DFT results

Compound, Symmetry, Method, Remark, Result
LiLaVO4, P4/nmm, r2SCAN+U, -, unit cell volume (Z = 2) 163.2 Å³
MoB2, Pmmn, GGA-PBEsol, -, unit cell volume 56.34 Å³; number of formula units Z 2
Y2La2O, P4/mmm, r²SCAN, -, unit-cell volume 130.7 Å³; number of atoms in the cell 5
KAuTe, P63/mmc, r2SCAN+rVV10, -, volume of the unit cell (Z = 2) 182.0 Å³
Pb8ThTi7O32, Fmm2, HSE, -, cell volume V 2379 Å³; number of formula units Z 4
LaTi2AlC, P4/mmm, r²SCAN, -, cell volume V (5 atoms) 94.99 Å³
AsI3, R-3, revPBE+D3, it relaxed far from the starting structure, unit cell volume (hexagonal axes) 845.3 Å³; number of formula units Z 6
Ca2LaGaN, P4/mmm, r2SCAN+SOC, -, unit cell volume (Z = 1) 119.0 Å³
BaSr3N2H2, Cm, r²SCAN, -, unit-cell volume (16 atoms) 331.8 Å³; volume per atom 20.74 Å³
Sn3S2Se2Te2, P3m1, rev-vdW-DF2, -, cell volume 248.3 Å³; number of formula units Z 1; volume per atom 27.59 Å³
LiHoS2, R-3m, r2SCAN+rVV10, -, "volume of the unit cell (hexagonal axes, Z = 3) 238.1 Å³"
BaIr2B2, I4/mmm, GGA-PBE, -, conventional cell volume 179.3 Å³; number of formula units Z 2